{"compound": "PSe", "space_group": "P21/c", "method": "r2SCAN+rVV10", "heat capacity C_v at 50 K [J/(mol K)]": 15.2, "heat capacity C_v at 100 K [J/(mol K)]": 26.2, "heat capacity C_v at 200 K [J/(mol K)]": 39.4, "heat capacity C_v at 298 K [J/(mol K)]": 44.4, "heat capacity C_v at 600 K [J/(mol K)]": 48.4, "heat capacity C_v at 1000 K [J/(mol K)]": 49.4}
{"compound": "Y₂NiZn", "space_group": "Amm2, No. 38", "method": "r2SCAN, quasi-harmonic to first order, at constant pressure, with the electrons' part, if any", "r2SCAN isobaric heat capacity at 300 K [J/(mol K)]": 100.4}